First-principles data

Q: What does r2SCAN, quasi-harmonic to first order, at constant pressure, with the electrons' part, if any give for MoTi4C5 in P63/mmc?
A: The CP (r²SCAN, T = 300 K) is 173 J/(mol K).

Q: What does DFT (r2SCAN) give for Pt2Li5H9 in I4/mcm?
A: The S_vib at 50 K is 26 J/(mol K), the S_vib at 100 K is 74 J/(mol K), the S_vib at 200 K is 166 J/(mol K), the S_vib at 298 K is 246 J/(mol K), the S_vib at 600 K is 435 J/(mol K) and the S_vib at 1000 K is 603 J/(mol K).

Q: What does DFT (r2SCAN) give for Mg23Y6S in Fm-3m?
A: The E above hull is 0.0 meV/atom, the crystal binding energy relative to isolated atoms is 2.47 eV/atom, the Fermi-level density of states is 0.59 per eV per atom, the unrenormalized Sommerfeld coefficient γ0 is 41.4 mJ/(mol K²) and the theoretical density is 2.59 g cm⁻³.

Q: What does DFT (r2SCAN) give for Mo2Hf4C3As3 in C2/c?
A: The E above hull is 20 meV/atom, the crystal binding energy relative to isolated atoms is 6.50 eV/atom, the Fermi-level density of states is 0.27 per eV per atom, the unrenormalized Sommerfeld coefficient γ0 is 7.7 mJ/(mol K²), the theoretical density is 10.88 g cm⁻³ and the energy of formation including the spin-orbit interaction is -0.822 eV/atom.

Task: estimate the DFT (r2SCAN) result for RhLa2CaBa in P4/mmm.
Answer: E above hull 61 meV/atom, crystal binding energy relative to isolated atoms 3.79 eV/atom, Fermi-level density of states 0.87 per eV per atom, unrenormalized Sommerfeld coefficient γ0 10.30 mJ/(mol K²) and theoretical density 4.80 g cm⁻³

Q: What does PBEsol+DMFT give for Ti2Br3ClI2 in Pm (remark: doubtful: the cells may differ in a second way, such as a distortion that only some of them made, so their differences needn't come from the stated change)?
A: The Sommerfeld parameter γ is 44.064 mJ/(mol K²).

Task: estimate the DFT (r2SCAN) result for Zr3Bi2Te in Cmcm.
Answer: E above hull 2 meV/atom, crystal binding energy relative to isolated atoms 4.65 eV/atom, Fermi-level density of states 0.16 per eV per atom, unrenormalized Sommerfeld coefficient γ0 2.22 mJ/(mol K²), theoretical density 9.15 g cm⁻³ and energy of formation including the spin-orbit interaction -0.634 eV/atom

Q: What does PBEsol+DMFT give for NiCu3In2 in P-3m1?
A: The Sommerfeld parameter γ is 4.956 mJ/(mol K²).

Task: estimate the DFT (r2SCAN) result for Sc2GaP in Cmcm.
Answer: E above hull 8 meV/atom, crystal binding energy relative to isolated atoms 4.75 eV/atom, Fermi-level density of states 0.47 per eV per atom, unrenormalized Sommerfeld coefficient γ0 4.40 mJ/(mol K²) and theoretical density 4.07 g cm⁻³

Task: estimate the PBEsol+DMFT result for Pd4W in I4/m.
Answer: Sommerfeld parameter γ 9.715 mJ/(mol K²)

Task: estimate the DFT (r2SCAN) result for MgRhCu2 in P4/mmm.
Answer: E above hull 46 meV/atom, crystal binding energy relative to isolated atoms 3.92 eV/atom, Fermi-level density of states 0.53 per eV per atom, unrenormalized Sommerfeld coefficient γ0 5.00 mJ/(mol K²) and theoretical density 7.98 g cm⁻³

Q: What does DFT (r2SCAN) give for Nb4Ta in I4/m?
A: The E above hull is 1 meV/atom, the crystal binding energy relative to isolated atoms is 6.74 eV/atom, the Fermi-level density of states is 1.35 per eV per atom, the unrenormalized Sommerfeld coefficient γ0 is 15.90 mJ/(mol K²), the theoretical density is 10.19 g cm⁻³ and the energy of formation including the spin-orbit interaction is -0.004 eV/atom.
In the lab, Nb0.8Ta0.2 (alloy, Im-3m) shows a Sommerfeld coefficient of 7.25 mJ/(mol K²).

Q: What does DFT (r2SCAN) give for Zn3CuPd6 in P21/m?
A: The E above hull is 33 meV/atom, the crystal binding energy relative to isolated atoms is 3.71 eV/atom, the Fermi-level density of states is 0.20 per eV per atom, the unrenormalized Sommerfeld coefficient γ0 is 4.6 mJ/(mol K²) and the theoretical density is 10.63 g cm⁻³.

Q: What does DFT (r2SCAN) give for SrO in P63/mmc (hexagonal wurtzite as starting point)?
A: The wavenumber of the lowest-lying optical phonon at the Brillouin zone centre (negative if imaginary) is 123.0 cm-1, the coefficient of linear expansion at 300 K averaged over the three principal axes is 9.411 ppm/K, the linear thermal expansion coefficient perpendicular to the c axis at 300 K is 7.683 ppm/K, the linear thermal expansivity along c at 300 K is 12.87 ppm/K, the overall Grueneisen parameter (T = 300 K) is 1.184 and the heat capacity at 300 K under constant pressure is 44.62 J/(mol K).
As measured, SrO (Fm-3m) has a heat capacity of 45 J/(mol K) (298 K). As measured, SrO (NaCl type, Fm-3m) has a linear thermal expansion coefficient of 13.7 10⁻⁶/K (273 to 573 K) and a linear thermal expansion coefficient of 13.5 10⁻⁶/K. As measured, SrO (cubic, Fm-3m) has a linear thermal expansion coefficient of 13.95 10⁻⁶/K (298 to 1473 K). As measured, SrO (rock salt, Fm-3m) has a Grüneisen parameter of 1.694 (298 K, thermodynamic, from expansion, bulk modulus and heat capacity).

Task: estimate the DFT (r2SCAN) result for Sn3Rh4La2Ge in P-4m2.
Answer: E above hull 42 meV/atom, crystal binding energy relative to isolated atoms 5.14 eV/atom, Fermi-level density of states 0.60 per eV per atom, unrenormalized Sommerfeld coefficient γ0 14.1 mJ/(mol K²), theoretical density 8.79 g cm⁻³ and energy of formation including the spin-orbit interaction -0.811 eV/atom

Q: What does r2SCAN+U, harmonic, at constant volume give for delafossite InCuO2?
A: The harmonic lattice specific heat at T = 298 K at the r²SCAN+U level is 80.0 J/(mol K).

Task: estimate the DFT (r2SCAN) result for SnRh3CaSi in P-6m2.
Answer: E above hull 73 meV/atom, crystal binding energy relative to isolated atoms 5.12 eV/atom, Fermi-level density of states 0.31 per eV per atom, unrenormalized Sommerfeld coefficient γ0 4.32 mJ/(mol K²), theoretical density 7.59 g cm⁻³ and energy of formation including the spin-orbit interaction -0.725 eV/atom

Q: What does PBEsol+DMFT give for V3TiN in P4/mmm?
A: The Sommerfeld parameter γ is 16.285 mJ/(mol K²).

Q: What does r2SCAN, quasi-harmonic to first order, at constant pressure, with the electrons' part, if any give for Zn2Ni in Immm?
A: The CP (r²SCAN, T = 300 K) is 74.1 J/(mol K).

Task: estimate the first-order quasi-harmonic phonons in HSE06 (with r2SCAN's k-mesh correction) result for orthorhombic CaHfO3 in Pnma.
Answer: orientationally averaged CLTE at T = 300 K calculated with HSE06 8.1 ppm/K, linear expansion coefficient α averaged over 300–1000 K with the HSE06 hybrid functional 9.3 ppm/K, thermodynamic Grüneisen parameter at 300 K calculated with the HSE06 hybrid functional 1.53, rate of pressure rise with temperature at constant volume (HSE06, 300 K) 3.98 MPa/K, KR (300 K, HSE06) 162.0 GPa and heat capacity at constant pressure at 300 K by HSE06 101.5 J/(mol K)
In experiments on it, the linear thermal expansion coefficient is 7.28 10⁻⁶/K (298 to 1273 K).

Task: estimate the a learned potential, harmonic, at constant volume, without any electrons' part, on a structure that the potential relaxed and DFT didn't result for TaLaCa2O6 in Pc.
Answer: harmonic phonon heat capacity at 298 K calculated with a machine-learned potential 199 J/(mol K)

Task: estimate the PBEsol+DMFT result for Ir2Ti2Y in I4/mmm.
Answer: Sommerfeld parameter γ 12.795 mJ/(mol K²)

Task: estimate the DFT (r2SCAN) result for CsCaN3O6 in R3.
Answer: S_vib at 50 K 38 J/(mol K), S_vib at 100 K 108 J/(mol K), S_vib at 200 K 216 J/(mol K), S_vib at 298 K 289 J/(mol K), S_vib at 600 K 442 J/(mol K) and S_vib at 1000 K 569 J/(mol K)

Q: What does DFT (r2SCAN) give for InRhCoZr in F-43m?
A: The E above hull is 0.0 meV/atom, the crystal binding energy relative to isolated atoms is 5.14 eV/atom, the Fermi-level density of states is 0.31 per eV per atom, the unrenormalized Sommerfeld coefficient γ0 is 2.96 mJ/(mol K²) and the theoretical density is 9.33 g cm⁻³.